First-principles data

HfZrO₄ [P2₁/c] | r²SCAN | cell volume (12 atoms) 152.5 Å³
Ag₈AuIn₂ [C2/m] | r²SCAN | cell volume 399.7 Å³ | number of formula units Z 2
MgGeP2 [R-3m] | r²SCAN+D3(BJ) | cell volume (hexagonal axes) 208.1 Å³ | number of formula units Z 3
Zn₄HgS₅ [R3m] | PET-MAD-S 1.6 (machine-learned potential) | cell volume (hexagonal axes) 622.8 Å³ | number of formula units Z 3
CaZnCdSeO6 [R3] | LDA (remark: doubtful: the cells may differ in a second way, such as a distortion that only some of them made, so their differences needn't come from the stated change) | cell volume (hexagonal axes) 333.2 Å³ | number of atoms in the cell 30 | volume per atom 11.11 Å³
Ca₂Cu₂BiSb [P4̄m2] | r²SCAN | cell volume 283.5 Å³ | number of atoms in the cell 12
Ba2Cd2SeS3O16 [P1] | MACE-MPA-0 (machine-learned potential) | cell volume 349.3 Å³ | number of atoms in the cell 24 | volume per atom 14.56 Å³
NaLiPb₂S₃ [Cm] | HSE12s+SOC | cell volume (Z = 2) 366.4 Å³
GeSiO₄ [Cmcm] | HSE | cell volume 242.6 Å³ | number of atoms in the cell 24
Ca₄Zn₄S₅Se₃ [P3m1] | PET-MAD-S 1.6 (machine-learned potential) | cell volume 419.0 Å³ | number of atoms in the cell 16
Sr₄Rh [Cmce] | r²SCAN | cell volume 896.2 Å³ | number of formula units Z 4
Cd₅ZnO₆ [C2/m] | SevenNet-0 (machine-learned potential) | cell volume (24 atoms) 314.8 Å³
Co₆Be₅Si [Cmmm] | r²SCAN | cell volume (24 atoms) 210.7 Å³
TaCoAl₂ [P4/mmm] | GGA-PBEsol | cell volume (4 atoms) 54.90 Å³
CdSb2O6 [P321] | r²SCAN+rVV10 | cell volume (27 atoms) 332.1 Å³
Au₂SnSb₂ [C2/m] | GGA-PBEsol | cell volume (10 atoms) 234.9 Å³
Na2HgSnSe4 [I-4] | HSE | cell volume 498.8 Å³ | number of atoms in the cell 16
OsOCl₂ [Immm] | r²SCAN+D3(BJ) | cell volume (Z = 2) 147.3 Å³
CaIr3B2 [P6/mmm] | r²SCAN | cell volume 79.56 Å³ | number of formula units Z 1 | volume per atom 13.26 Å³
Sn6Se2Te3S [C2] | SevenNet-l3i5 (machine-learned potential) | cell volume (Z = 2) 721.7 Å³
Zr₆Fe₇Al₁₆ [Fm3̄m] | GGA-PBE | cell volume 1777 Å³ | number of atoms in the cell 116
In4Se3 [R-3m] | r²SCAN+rVV10 | cell volume (hexagonal axes) 541.0 Å³ | number of formula units Z 3 | volume per atom 25.76 Å³
ScCr2O3Cl3 [P21/m] | r²SCAN+rVV10 | cell volume 1200 Å³ | number of formula units Z 8
CePt2Si2 [P4/nmm] | GGA-PBEsol | cell volume (10 atoms) 172.4 Å³ | volume per atom 17.24 Å³
BaSr₃AsSe₂I [Pm] | r²SCAN | cell volume (Z = 1) 276.4 Å³
LiAgSO4 [I-4] | MACE-MPA-0 (machine-learned potential) | cell volume 207.6 Å³ | number of atoms in the cell 14
C15 HfV₂ | rMS-RPBEl | cell volume 386.3 Å³ | number of atoms in the cell 24
Ta₅Os₂Cu [R3̄m] | GGA-PBE | cell volume (hexagonal axes) 394.1 Å³ | number of formula units Z 3
Ge₃Si₅C₄ [P3m1] | GGA-PBEsol | cell volume 170.2 Å³ | number of formula units Z 1 | volume per atom 14.18 Å³
C₈H₄N₂Se₂ [P2₁/c] | r²SCAN+D3(BJ) | cell volume (Z = 2) 393.2 Å³
HgScOSe [C2/m] | r²SCAN | cell volume (16 atoms) 309.1 Å³
3C-SiC [F4̄3m] | GGA-PBE | cell volume (8 atoms) 85.32 Å³ | volume per atom 10.67 Å³